Computed values

Sc3Ir2Sn (P4/mmm) | SevenNet-0 (machine-learned potential) | unit cell volume (Z = 1): 114.3 Å³
L12 NbRu₃ | r2SCAN+rVV10 | unit cell volume (Z = 1): 58.21 Å³
cubic FeIr₇ (Fm3̄m) | SevenNet-0 (machine-learned potential) | unit cell volume (Z = 4): 456.7 Å³
Tm2Mn21B6 (Fm-3m) | PBE | unit cell volume: 1249 Å³ | number of atoms in the cell: 116
rhombohedral Li₃AgCl₄ (R3m) | PBEsol | unit cell volume (hexagonal axes, Z = 3): 514.1 Å³ | volume per atom: 21.42 Å³
rhombohedral Sn₃ZnO₄ (R3m) | LDA | unit cell volume (hexagonal axes, Z = 3): 383.6 Å³
monoclinic ScAgS₂O₈ (C2/m) | MACE-MPA-0 (machine-learned potential) | unit cell volume (24 atoms): 367.1 Å³
tetragonal Mg₂TiAl (P4/mmm) | MACE-MPA-0 (machine-learned potential) | unit cell volume: 74.11 Å³ | number of atoms in the cell: 4 | volume per atom: 18.53 Å³
CdGaSbTe (R3m) | HSE06 | unit cell volume (hexagonal axes): 382.8 Å³ | number of atoms in the cell: 12
TaW3Al12 (Immm) | EAM (force field) | unit cell volume (32 atoms): 536.8 Å³
orthorhombic Y₄Se₃O₄ (Amm2) | MACE-MPA-0 (machine-learned potential) | unit cell volume (22 atoms): 403.3 Å³
xenotime-type lutetium arsenate | r2SCAN | unit cell volume (24 atoms): 301.8 Å³ | volume per atom: 12.57 Å³
RaSi6N8 (Imm2) | r2SCAN | unit cell volume (Z = 2): 364.2 Å³ | volume per atom: 12.14 Å³
ilmenite sodium niobate | PBE | unit cell volume (hexagonal axes, 30 atoms): 398.7 Å³ | volume per atom: 13.29 Å³
Hf9WFe3P (P63/mmc) | PBE | unit cell volume (Z = 2): 517.2 Å³
hexagonal Rb₄Au₆Se₃S₂ (P6̄2c) | r2SCAN+rVV10 | unit cell volume: 876.0 Å³ | number of atoms in the cell: 30 | volume per atom: 29.20 Å³
rhombohedral Mg₃TiRh₄ (R3̄m) | PET-MAD-S 1.6 (machine-learned potential) | unit cell volume (hexagonal axes): 348.6 Å³ | number of formula units Z: 3
SnIn (P4/mmm) | PBEsol | unit cell volume (2 atoms): 51.55 Å³
tetragonal AgPbTeF (P4/nmm) | PBEsol | unit cell volume: 173.9 Å³ | number of atoms in the cell: 8 | volume per atom: 21.74 Å³
ZnBi2Te (R3m) | vdW-DF2 | unit cell volume (hexagonal axes): 476.2 Å³ | number of formula units Z: 3 | volume per atom: 39.68 Å³
cubic PtIn₄ (Im3̄m) | HSEsol | unit cell volume: 243.3 Å³ | number of atoms in the cell: 10
CuPt-ordered InGaAs2 (R3m) | PBEsol | unit cell volume (hexagonal axes): 311.7 Å³ | number of formula units Z: 3
Hf₂AlN MAX phase | r2SCAN | unit cell volume: 124.8 Å³ | number of formula units Z: 2
tetragonal Cu₄SnTe₄ (I4̄2m) | PET-OMAD-S (machine-learned potential) | unit cell volume: 433.4 Å³ | number of formula units Z: 2 | volume per atom: 24.08 Å³